* Cr6PdGa4 (P4/mmm): GGA-PBEsol volume of the unit cell 276.3 Å³, number of atoms in the cell 22, volume per atom 12.56 Å³
* In2GaSc2Sb5 (Imm2): GGA-PBE volume of the unit cell 704.9 Å³, number of formula units Z 2, volume per atom 35.24 Å³
* MgNiAgIn (P-42m): GGA-PBEsol volume of the unit cell (Z = 4) 259.2 Å³, volume per atom 16.20 Å³
* C2H3Cl3GaN (Pnma): r2SCAN+rVV10 volume of the unit cell 716.8 Å³, number of formula units Z 4
* NaYbS2 (R-3m): RPBE volume of the unit cell (hexagonal axes) 283.4 Å³, number of atoms in the cell 12
* Tb3NiGe2 (Pnma): GGA-PBE volume of the unit cell (Z = 4) 542.6 Å³
* MnCu2In (Fm-3m): AM05 volume of the unit cell (16 atoms) 227.5 Å³, volume per atom 14.22 Å³
* chalcopyrite silver aluminum diselenide: GGA-PBEsol volume of the unit cell (16 atoms) 385.0 Å³, volume per atom 24.06 Å³
* LaMgSb2 (Pbcm): optB86b-vdW volume of the unit cell (Z = 4) 449.0 Å³
* LaCrN2 (P3_121): GGA-PBEsol volume of the unit cell 168.2 Å³, number of atoms in the cell 12, volume per atom 14.01 Å³
* PbGeSi14 (P-42m): r²SCAN volume of the unit cell (Z = 1) 340.4 Å³, volume per atom 21.28 Å³
* GaAlSb2 (I-42d): GGA-PBEsol volume of the unit cell 463.6 Å³, number of atoms in the cell 16